[r²SCAN] Fe2CrVO6 [R3, No. 146]: unit cell volume (hexagonal axes) = 592.8 Å³, number of atoms in the cell = 60
[PBEsol+D3] BiPTe2I2 [Pm, No. 6]: conventional cell volume = 195.2 Å³, number of formula units Z = 1
[r2SCAN+rVV10] Na4UO5 [I4/m]: unit cell volume (Z = 2) = 254.7 Å³
[PET-MAD-S 1.6 (machine-learned potential)] Hf6SeS5 [P-62m, No. 189]: unit cell volume = 207.4 Å³, number of formula units Z = 1